Computed values

Ba2ZnTeO6 (Fm-3m) | DD-RSH-CAM with spin-orbit coupling | theoretical excess of the smallest direct bandgap over the fundamental bandgap at the DD-RSH-CAM level 0.00 eV
Ba5(BO3)3Cl (C2221) | DD-RSH-CAM with spin-orbit coupling | theoretical excess of the smallest direct bandgap over the fundamental bandgap at the DD-RSH-CAM level 0.11 eV
IrPTe (Pbca, no. 61) | DD-RSH-CAM with spin-orbit coupling | theoretical excess of the smallest direct bandgap over the fundamental bandgap at the DD-RSH-CAM level 0.05 eV